Computed values

ordered Ba0.25Sr0.75S (Cmmm, #65), at 600 K by r2SCAN+rVV10 => lattice thermal conductivity within one 100 nm grain (a) 2.1 W/(m K), lattice thermal conductivity within one 100 nm grain (b) 1.9 W/(m K), lattice thermal conductivity within one 100 nm grain (c) 2.4 W/(m K)
Sr4CrTaO8 (Cmmm, #65), at 300 K by r2SCAN+U => lattice thermal conductivity within one 100 nm grain (a) 3.5 W/(m K), lattice thermal conductivity within one 100 nm grain (b) 2.6 W/(m K), lattice thermal conductivity within one 100 nm grain (c) 3.3 W/(m K)
ordered Ba0.5Ca0.5SeO4 (R-3, #148), at 300 K by r²SCAN => lattice thermal conductivity within one 100 nm grain (a) 1.5 W/(m K), lattice thermal conductivity within one 100 nm grain (b) 1.5 W/(m K), lattice thermal conductivity within one 100 nm grain (c) 1.4 W/(m K)
AgPb4O4Cl (P4/n), at 300 K by r2SCAN+rVV10 => lattice thermal conductivity within one 100 nm grain (a) 1.2 W/(m K), lattice thermal conductivity within one 100 nm grain (b) 1.2 W/(m K), lattice thermal conductivity within one 100 nm grain (c) 0.52 W/(m K)
YAsTe (Pnma), at 300 K by r2SCAN+rVV10 => lattice thermal conductivity within one 100 nm grain (a) 3.6 W/(m K), lattice thermal conductivity within one 100 nm grain (b) 5.2 W/(m K), lattice thermal conductivity within one 100 nm grain (c) 2.9 W/(m K)
Ba2Bi2O7 (Imma, #74), at 600 K by r²SCAN => lattice thermal conductivity within one 100 nm grain (a) 1.4 W/(m K), lattice thermal conductivity within one 100 nm grain (b) 1.5 W/(m K), lattice thermal conductivity within one 100 nm grain (c) 1.2 W/(m K)
BaCa2P2 (P-3m1), at 300 K by r2SCAN+rVV10 => lattice thermal conductivity within one 100 nm grain (a) 3.0 W/(m K), lattice thermal conductivity within one 100 nm grain (b) 3.0 W/(m K), lattice thermal conductivity within one 100 nm grain (c) 1.9 W/(m K)
AgCrO2 (silver chromium dioxide) (P2/c, #13), at 300 K by r2SCAN+U => lattice thermal conductivity within one 100 nm grain (a) 18 W/(m K), lattice thermal conductivity within one 100 nm grain (b) 27 W/(m K), lattice thermal conductivity within one 100 nm grain (c) 28 W/(m K)
MnGeSe3 (P2_1/m, #11), at 300 K by r2SCAN+rVV10 (remark: metallic, and in good metals electrons carry most of the heat; the lattice part leaves out scattering by electrons, so may be too high) => lattice thermal conductivity within one 100 nm grain (a) 2.1 W/(m K), lattice thermal conductivity within one 100 nm grain (b) 3.2 W/(m K), lattice thermal conductivity within one 100 nm grain (c) 0.36 W/(m K)
SrFeRuO6 (P312, #149), at 600 K by r2SCAN+U => lattice thermal conductivity within one 100 nm grain (a) 3.7 W/(m K), lattice thermal conductivity within one 100 nm grain (b) 3.7 W/(m K), lattice thermal conductivity within one 100 nm grain (c) 1.7 W/(m K)
BiCoO(AsO4) (P-1), at 600 K by r2SCAN+U => lattice thermal conductivity within one 100 nm grain (a) 1.5 W/(m K), lattice thermal conductivity within one 100 nm grain (b) 1.4 W/(m K), lattice thermal conductivity within one 100 nm grain (c) 1.6 W/(m K)
LiSr2Fe2N3 (C2/c, #15), at 600 K by r²SCAN => lattice thermal conductivity within one 100 nm grain (a) 2.5 W/(m K), lattice thermal conductivity within one 100 nm grain (b) 2.0 W/(m K), lattice thermal conductivity within one 100 nm grain (c) 2.2 W/(m K)
RbPbIO6 (P6_322, #182), at 300 K by r²SCAN => lattice thermal conductivity within one 100 nm grain (a) 2.5 W/(m K), lattice thermal conductivity within one 100 nm grain (b) 2.5 W/(m K), lattice thermal conductivity within one 100 nm grain (c) 0.66 W/(m K)
Rb2Pt3S4 (Fmmm), at 600 K by r2SCAN+rVV10 => lattice thermal conductivity within one 100 nm grain (a) 1.6 W/(m K), lattice thermal conductivity within one 100 nm grain (b) 1.3 W/(m K), lattice thermal conductivity within one 100 nm grain (c) 0.27 W/(m K)
YInSeS (R3m), at 300 K by r2SCAN+rVV10 => lattice thermal conductivity within one 100 nm grain (a) 0.88 W/(m K), lattice thermal conductivity within one 100 nm grain (b) 0.88 W/(m K), lattice thermal conductivity within one 100 nm grain (c) 0.38 W/(m K)
ZnGa2S4 (zinc gallium sulfide) (P-42m, #111), at 600 K by r²SCAN => lattice thermal conductivity within one 100 nm grain (a) 4.7 W/(m K), lattice thermal conductivity within one 100 nm grain (b) 4.7 W/(m K), lattice thermal conductivity within one 100 nm grain (c) 3.4 W/(m K)
Ca2SiF8 (C2/m, #12), at 300 K by r²SCAN => lattice thermal conductivity within one 100 nm grain (a) 3.1 W/(m K), lattice thermal conductivity within one 100 nm grain (b) 2.9 W/(m K), lattice thermal conductivity within one 100 nm grain (c) 4.4 W/(m K)
Ba5CaTe6 (C2/m, #12), at 300 K by r2SCAN+rVV10 => lattice thermal conductivity within one 100 nm grain (a) 2.5 W/(m K), lattice thermal conductivity within one 100 nm grain (b) 2.2 W/(m K), lattice thermal conductivity within one 100 nm grain (c) 2.5 W/(m K)